First-principles data

Compound, Symmetry, Functional, Result
WFe7Sr8O24, Pm-3m, r2SCAN+U, theoretical density 5.87 g/cc; ΔE vs. competing phases 2 meV atom⁻¹; DOS at the Fermi level 0.05 per eV per atom
TaBeBO5, P4/nmm, r2SCAN meta-GGA, theoretical density 5.83 g/cc; ΔE vs. competing phases 90 meV atom⁻¹; E_coh 6.87 eV atom⁻¹